## L10 iron platinum
vdW-DF3-opt2 results
remark: in its own antiferromagnetic order
total magnetic moment: 0.00 μB per formula unit

## Eu2Pd2Ag (space group #15)
r2SCAN results
remark: another spin order may be lower
total magnetic moment: 14.18 μB per formula unit

## KLu2AuO4 (space group P-6m2)
r²SCAN+rVV10 results
total magnetic moment: 0.00 μB per formula unit

## NaAl2Si2 (space group #164)
r²SCAN+rVV10 results
total magnetic moment: 0.00 μB per formula unit

## Hf4FeZn3 (space group #123)
r2SCAN results
total magnetic moment: 0.00 μB per formula unit

## Ge3Te2O12 (space group R-3)
r2SCAN results
total magnetic moment: 0.00 μB per formula unit

## ZnAu2GeS4 (space group I-4)
r2SCAN results
total magnetic moment: 0.00 μB per formula unit

## U2Ir2In (space group #127)
LDA results
remark: other calculations of this phase find no net moment
total magnetic moment: 0.68 μB per formula unit

## In(OH)2F (space group #9)
r2SCAN results
total magnetic moment: 0.00 μB per formula unit

## Nb2Se3 (space group #11)
r²SCAN+rVV10 results
total magnetic moment: 0.00 μB per formula unit

## alpha-BaCu2Se2
r²SCAN+rVV10 results
total magnetic moment: 0.00 μB per formula unit

## ZrCo2Ni4 (space group #139)
HSE06 results
total magnetic moment: 4.89 μB per formula unit

## zinc silicate (space group #70)
r2SCAN results
total magnetic moment: 0.00 μB per formula unit

## Sb2TeSe2 (space group R3m)
rev-vdW-DF2 results
total magnetic moment: 0.00 μB per formula unit

## EuAu3 (space group #63)
r2SCAN results
total magnetic moment: 0.00 μB per formula unit

## lutetium bromide (space group #194)
HSE06+D3 results
total magnetic moment: 0.00 μB per formula unit

## NiCo6Al (space group P4/mmm)
HSE06 results
remark: another spin order may be lower
total magnetic moment: 11.10 μB per formula unit

## Th2IrAu (space group #166)
r2SCAN results
total magnetic moment: 0.00 μB per formula unit

## ScMoSbO6 (space group #4)
r²SCAN+rVV10 results
remark: the magnetic order is undecided
total magnetic moment: 0.03 μB per formula unit

## AgMn2InTe4 (space group I-42m)
PBEsol results
total magnetic moment: 0.00 μB per formula unit

## RbTlSe2 (space group #119)
r²SCAN+rVV10 results
total magnetic moment: 0.00 μB per formula unit

## PuS2Cl2 (space group C2/m)
r²SCAN+rVV10 results
total magnetic moment: 0.00 μB per formula unit

## Cs4Sc3O6 (space group #162)
r2SCAN results
remark: the magnetic order is undecided
total magnetic moment: 1.00 μB per formula unit

## L12 MnPt3
PBEsol results
total magnetic moment: 4.28 μB per formula unit